Within r2SCAN+rVV10, for the best-conducting or the mean polarisation, ThNiSi [I41md] is found to have a lowest plasmon energy ħω_p (highest-conductivity or averaged polarization) of 15.18 eV.

Within r2SCAN+rVV10, Rb2AuSb [Cmcm] is found to have a mass per unit volume of 5.56 g/cc, an energy above the convex hull of competing phases of -36 meV per atom and a cohesive energy per atom of 2.64 eV atom⁻¹.

Within r2SCAN+rVV10, CsNd2Te6 [I4/mmm] is found to have a mass per unit volume of 6.34 g/cc and a DOS(EF) of 0.17 per eV per atom.

Sr3Sc2O5Cl2 [I4/mmm] was studied in HSE06 hybrid DFT, where its calculated minimum direct band gap equals 6.08 eV.

Within r2SCAN meta-GGA, spinel CdAl2O4 [Fd-3m] (temperature: 600, carriers: holes, doping: 19) is found to have a ratio of POP to total scattering rate for holes in the pristine crystal at T = 600 K of 76 %, an inverse hole lifetime due to polar phonons in the impurity-free crystal at 600 K of 235.2 per ps, a valence-band deformation potential of 0.4 eV, a clamped-ion permittivity ε∞ used for AMSET transport calculations of 3.4, a static permittivity entered in the AMSET transport calculation of 9.2 and a ħω_po of 84 meV.

orthorhombic Ni2Ge (013) (non-spin-polarized) was studied in r2SCAN meta-GGA, where its surface formation energy equals 1.50 J/m^2.

Within r2SCAN meta-GGA, ThCr2Si2-type SmCo2P2 is found to have a formation energy of -1.02 eV atom⁻¹.

MoVC2 [P-3m1] was studied in r2SCAN meta-GGA, where its formation energy equals -0.15 eV atom⁻¹.